According to r2SCAN, TiNiSi-type CoMnGe has a plasma frequency anisotropy ωp,mid/ωp,max along the principal axes of 0.90, a flat-surface absorptance averaged over the solar spectrum of 46 %, a visible light transmittance of a film 10 nm thick of 21 %, a plasmonic quality factor −ε1/ε2 at 633 nm of 0.00, a spectral reflectance at 633 nm of 55 % and a polarization contrast in reflectance at 633 nm of 4 points.

At the r2SCAN+rVV10 level, La2SeCl2 in R-3m, no. 166 shows an absorptive part of the interband relative permittivity at 3 eV of 3.3 and an absorptive part of the interband relative permittivity at 5 eV of 1.1.